Computed values

## Al3BO6 in Pnma, (121) surface
r2SCAN results
specific surface energy: 1.77 J m-2

## YAcW₂N₆ in C2/c
r2SCAN results
non-SOC r2SCAN band gap: 2.64 eV

## Cu₂AgZn₂ in C2/m
r2SCAN results
real part of the dielectric function at 633 nm: -17
imaginary dielectric function ε2(633 nm): 3.4

## Ag₃Cu₂Al₃ in P3m1, (112̄0) facet, 7.1 Å thick
PET-MAD-S 1.6 (machine-learned potential) results
specific surface energy: 1.10 J m-2

## NaTlCl₃ in R3
r2SCAN+rVV10 results
cell volume per atom: 27.3 A^3/atom

## Y2ZnPtO6 in P21/c
r2SCAN results
single-crystal elastic constant C11: 255 GPa
single-crystal elastic constant C12: 156 GPa
single-crystal elastic constant C13: 129 GPa
single-crystal elastic constant C22: 308 GPa
single-crystal elastic constant C23: 164 GPa
single-crystal elastic constant C33: 238 GPa

## Rb₂NaCuCl₆ in Fm3̄m
r2SCAN+rVV10 results
energy offset ΔE to the next same-spin valence band: 0.00 eV

## C₁₂H₁₂CuN₈ in P1̄
r2SCAN+rVV10 results
energy above the ground-state hull: 274 meV/atom
cohesive energy (E_coh): 4.86 eV per atom
density ρ: 1.73 g cm⁻³

## K₂S₂ in P6̄2m, at T = 300 K
r2SCAN+rVV10 results
a-axis lattice thermal conductivity of a single 100 nm grain: 1.6 W m-1 K-1
intragrain lattice thermal conductivity along b for a grain size of 100 nm: 1.6 W m-1 K-1
c-axis κph within one 100 nm crystallite: 1.3 W m-1 K-1

## GaNbO4 in C2/m, electrons
HSE06 with spin–orbit coupling results
Seebeck coefficient α for a doping density of 1e+18/cm³ at 600 K: -729 μV K⁻¹
Seebeck coefficient α for a doping density of 1e+19/cm³ at 600 K: -531 μV K⁻¹
Seebeck coefficient α for a doping density of 1e+20/cm³ at 600 K: -334 μV K⁻¹
Seebeck coefficient α for a doping density of 1e+21/cm³ at 600 K: -147 μV K⁻¹

## La4SnPSe2 in P2/m
r2SCAN+rVV10 results
single-crystal elastic constant C11: 111 GPa
single-crystal elastic constant C12: 35.2 GPa
single-crystal elastic constant C13: 48.7 GPa
single-crystal elastic constant C22: 114 GPa
single-crystal elastic constant C23: 50.4 GPa
single-crystal elastic constant C33: 99.9 GPa

## α-Pt₂Si, isolated Sr solute atom
r2SCAN results
remark: it replaces Si
solution energy E_sol at solute saturation: 3.69 eV
volume change ΔV: 21.8 Å³ per solute atom